DFT results

According to DFT-PBEsol, Fe7Sn intermetallic (#139) (remark: another spin order may be lower) has a total spin moment per formula unit of 15.73 μB.

At the DFT (r2SCAN) level, SrCu2As2 (strontium copper arsenide) (#139) shows a total magnetic moment per formula unit of 0.00 μB.